Computed values

Task: estimate the DFT-r2SCAN result for BaMgAsH (P4/nmm).
Answer: cell volume V (8 atoms) 185.7 Å³ and volume per atom 23.21 Å³

Q: What does DFT-r2SCAN give for Ga4Al3InAs6P2 (Cm)?
A: The conventional cell volume is 730.2 Å³ and the number of formula units Z is 2.